{"compound": "Y4U2O11", "space_group": "C2, monoclinic", "method": "r2SCAN+U", "saturation magnetisation μ_0M_s [T]": 0.10}
{"compound": "NdIrSi3", "space_group": "I4mm, tetragonal", "method": "DFT-r2SCAN", "crystal density [g/cm³]": 7.89, "decomposition energy ΔE_d (compound minus competing phases) [meV per atom]": -39, "DOS(E_F) [per eV per atom]": 0.27}
{"compound": "Ti7Rh", "space_group": "Immm, orthorhombic", "method": "DFT-r2SCAN", "E_f [eV per atom]": -0.20}
{"compound": "Ta5VMo4", "space_group": "P4/mmm, tetragonal", "method": "DFT-r2SCAN", "bulk modulus [GPa]": 210}
{"compound": "heterojunction formed by GaAs on (001)-oriented Ge", "method": "DFT-HSE06", "valence band offset of GaAs with respect to Ge [eV]": -0.80, "conduction band offset of GaAs with respect to Ge [eV]": -0.23}
{"compound": "KScTe2", "space_group": "R-3m", "method": "r2SCAN+rVV10", "E_f [eV per atom]": -1.49}
{"compound": "Ag3SF", "space_group": "P21/c", "method": "DFT-r2SCAN", "valence-band separation E_v1 − E_v2 [eV]": 0.22}
{"compound": "SrCuAs", "space_group": "P63/mmc", "system": "interstitial Sr, in the growth that favours it most", "method": "r2SCAN with HSE06 band edges", "remark": "further charges may be stable", "formation energy E_f of the defect with charge +2 for a Fermi level at the top of the valence band [eV]": 5.12, "formation energy E_f of the defect with charge +1 for a Fermi level at the top of the valence band [eV]": 5.38, "formation energy E_f of the defect with charge 0 for a Fermi level at the top of the valence band [eV]": 5.87}